Calculated properties

ZnThN2 (space group Pnma)
functional: DFT-r2SCAN
calculated band gap Eg: 1.32 eV

Cs2HoNp3O12 (space group No. 166)
functional: DFT-HSE06
remark: 4f levels left out
calculated band gap Eg: 0.00 eV

LiNbO3-type MnSnO3
functional: DFT-HSE06
calculated band gap Eg: 2.05 eV

AgSeO2F (space group P21/m)
functional: DFT-PBEsol
calculated band gap Eg: 1.59 eV

LaHfGa2 (space group Cmmm)
functional: DFT-r2SCAN
calculated band gap Eg: 0.00 eV

Mg4Pt2PdIn (space group No. 166), in the unit cell of Mg4Pt2PdAg
functional: DFT-r2SCAN
calculated band gap Eg: 0.00 eV

NiInTeO6 (space group No. 102)
functional: r²SCAN+U
calculated band gap Eg: 0.28 eV

LiNbPtCd (space group F-43m)
functional: DFT-PBEsol
calculated band gap Eg: 0.63 eV

MoNi (space group No. 51), in the unit cell of MoRh
functional: DFT-r2SCAN
calculated band gap Eg: 0.00 eV

GaAlN2 (space group No. 123), (100)-plane biaxial strain: -1%
functional: DFT-HSE06
calculated band gap Eg: 2.67 eV

IrRh2Pt (space group R-3m), (11-20) surface, 5.4 Å film
functional: vdW-DF-cx
calculated band gap Eg: 0.00 eV

Ruddlesden-Popper Ba2SnO4 (space group I4/mmm), +0.5% uniaxial strain along [001]
functional: DFT-PBEsol
calculated band gap Eg: 2.73 eV

YbP5 (space group P21)
functional: DFT-r2SCAN
calculated band gap Eg: 0.00 eV

TlIF (space group No. 14)
functional: r²SCAN+rVV10
calculated band gap Eg: 2.18 eV

LiNbF6 (space group No. 148)
functional: DFT-HSE06
calculated band gap Eg: 7.61 eV

L10 AuCu, uniaxial strain ε = -1% along [110]
functional: TASK
calculated band gap Eg: 0.00 eV